Calculated properties

r²SCAN+rVV10 predicts that BiSrNa in P-62m, hexagonal has a ΔE_hull of 0.0 meV atom⁻¹, a cohesive energy of the solid of 2.79 eV/atom, a ρ_calc of 5.36 g/cm³ and a formation energy with SOC of -0.900 eV/atom.

DFT-HSE06 predicts that Hf2Ni2AlBi in I-42d has a calculated band gap of 0.52 eV.

DFT-r2SCAN gives Ca2ZnGa in Fm-3m a volume of 24.3 Å3/atom.

DFT-r2SCAN predicts that a dilute Sc solute in La9Ru4In5 in I4/mmm (remark: it replaces La; with a chemical potential of -0.54 eV for the replaced atom) has a heat of solution ΔH_sol from the pure element of -0.15 eV.